Compound	Space group	Theory	Strongest infrared line [cm-1]	Strongest infrared line's intensity [km/mol]	Total infrared intensity [km/mol]	Highest polar longitudinal frequency [cm-1]
K2MnF5·H2O	P2_1/m, no. 11	r2SCAN+U and HSE06	3590	982	3887	3613